{"formula": "hexagonal Ga3Co2RuSc3", "sg": "P-62m", "xc": "SevenNet-l3i5 (machine-learned potential)", "unit cell volume (Z = 1) [Å³]": 141.8, "volume per atom [Å³]": 15.75}
{"formula": "monoclinic IrAl8Ga3O18", "sg": "P21/m", "xc": "DFT-HSE06", "cell volume (60 atoms) [Å³]": 589.8}
{"formula": "tetragonal VPO5", "sg": "P42/mbc", "xc": "DFT-r2SCAN", "volume of the unit cell [Å³]": 715.1, "number of atoms in the cell": 56}
{"formula": "monoclinic SnPd8Te2", "sg": "Cm", "xc": "DFT-r2SCAN", "volume of the conventional unit cell [Å³]": 379.7, "number of atoms in the cell": 22}
{"formula": "Rh", "sg": "Fm-3m", "xc": "r2SCANh", "volume of the conventional unit cell [Å³]": 54.20, "number of atoms in the cell": 4}
{"formula": "hexagonal VNb2Ta2N5", "sg": "P-6m2", "xc": "PET-OMat-S (machine-learned potential)", "volume of the conventional unit cell [Å³]": 105.9, "number of formula units Z": 1, "volume per atom [Å³]": 10.59}
{"formula": "TaNO", "sg": "I41md", "xc": "DFT-PBEsol", "unit cell volume [Å³]": 156.0, "number of formula units Z": 4, "volume per atom [Å³]": 13.00}
{"formula": "tetragonal CoBiS3", "sg": "P4mm", "xc": "DFT (LDA)", "cell volume V (5 atoms) [Å³]": 94.28}
{"formula": "CdO", "sg": "Fm-3m", "xc": "DFT-PBE", "unit cell volume [Å³]": 109.4, "number of atoms in the cell": 8}
{"formula": "trigonal MnAcTeO6", "sg": "P-31c", "xc": "DFT-PBEsol", "volume of the conventional unit cell (Z = 2) [Å³]": 252.2}
{"formula": "Sr3Ni2H9", "sg": "P-3m1", "xc": "DFT-r2SCAN", "unit-cell volume (Z = 1) [Å³]": 151.5}
{"formula": "ZnSnTe2", "sg": "P4/mmm", "xc": "vdW-DF", "conventional cell volume [Å³]": 125.2, "number of formula units Z": 1}